Calculations on V5RhZn2 (P-4m2) with r2SCAN yield a unit cell volume (8 atoms) of 106.0 Å³.
Calculations on ordered Sn$_{0.5}$Ge$_{0.5}$O$_{2}$ (Cmcm, no. 63) with r²SCAN+rVV10 yield a unit cell volume (24 atoms) of 292.3 Å³ and a volume per atom of 12.18 Å³.
Calculations on CsScP$_{2}$Se$_{6}$ (Cm, no. 8) with r²SCAN+rVV10 yield a unit cell volume of 661.6 Å³, a number of atoms in the cell of 20 and a volume per atom of 33.08 Å³.
Calculations on ReSSe (P$\bar{3}$m1, no. 164) with optB88-vdW yield a unit cell volume (Z = 2) of 115.5 Å³.
Calculations on RuCoAl$_{2}$ (P4/mmm, no. 123) with PBEsol yield a unit cell volume (Z = 1) of 49.18 Å³.
Calculations on SnGeSTe (Pm, no. 6) with r²SCAN+rVV10 yield a unit cell volume of 212.3 Å³, a number of formula units Z of 2 and a volume per atom of 26.54 Å³.
With PET-MAD-S 1.6 (machine-learned potential), we obtain for ordered GaP$_{0.75}$As$_{0.25}$ (P$\bar{4}$m2, no. 115) a unit cell volume of 166.7 Å³ and a number of atoms in the cell of 8.
Calculations on Ce$_{2}$Br$_{5}$Cl (Pm, no. 6) with r²SCAN+U yield a unit cell volume of 244.0 Å³ and a number of formula units Z of 1.
With PBEsol, we obtain for PdNiGe$_{2}$ (P2$_{1}$/m, no. 11) a unit cell volume of 116.1 Å³ and a number of atoms in the cell of 8.
With r²SCAN+rVV10, we obtain for RbK2As7 (P1) a unit cell volume of 1274 Å³, a number of formula units Z of 4 and a volume per atom of 31.85 Å³.
With EAM (force field), we obtain for WNi$_{3}$ (Pmmn, no. 59) (remark: doubtful: it relaxed to a cell whose proportions differ from the given one's by over 8%) a unit cell volume of 95.34 Å³ and a number of formula units Z of 2.
Calculations on Fe17V2O4(PO4)11 (P1) with r²SCAN+U yield a unit cell volume of 915.7 Å³ and a number of atoms in the cell of 78.
Calculations on ArSi$_{2}$O$_{4}$ (F$\bar{4}$3m, no. 216) with r2SCAN yield a unit cell volume (28 atoms) of 413.6 Å³.
Calculations on gold (Au) with r2SCAN yield a unit cell volume of 70.11 Å³ and a number of atoms in the cell of 4.
Calculations on Sr$_{2}$CaBiO$_{6}$ (P2$_{1}$/c, no. 14) with r2SCAN yield a unit cell volume of 302.8 Å³ and a number of formula units Z of 2.
Calculations on LaPdGa$_{2}$Si (I4mm, no. 107) with MACE-MPA-0 (machine-learned potential) yield a unit cell volume (10 atoms) of 197.4 Å³.
With r²SCAN+rVV10, we obtain for Cd4SSeTe2 (Pm) a unit cell volume of 197.8 Å³ and a number of formula units Z of 1.
With HSE06, we obtain for CaRu2GeP (I4mm) a unit cell volume of 168.0 Å³ and a number of formula units Z of 2.
Calculations on C$_{5}$H$_{10}$N$_{2}$O$_{7}$P$_{2}$ (P$\bar{1}$, no. 2) with r²SCAN+D3(BJ) yield a unit cell volume (52 atoms) of 460.9 Å³.
With r2SCAN, we obtain for LiCr2F6 (C2/c) a unit cell volume of 395.6 Å³ and a number of formula units Z of 4.
Calculations on Pt5NiGe3 (Amm2) with r2SCAN yield a unit cell volume of 269.0 Å³ and a number of atoms in the cell of 18.
Calculations on Sr$_{2}$NiH$_{5}$ (I4mm, no. 107) with r2SCAN yield a unit cell volume (16 atoms) of 205.6 Å³ and a volume per atom of 12.85 Å³.
With SevenNet-l3i5 (machine-learned potential), we obtain for GaBi3Al4O12 (R3) a unit cell volume (hexagonal axes) of 654.8 Å³, a number of formula units Z of 3 and a volume per atom of 10.91 Å³.
With r²SCAN+rVV10, we obtain for Cs$_{3}$Pu$_{3}$SbSe$_{8}$ (R$\bar{3}$m, no. 166) a unit cell volume (hexagonal axes) of 1566 Å³ and a number of formula units Z of 3.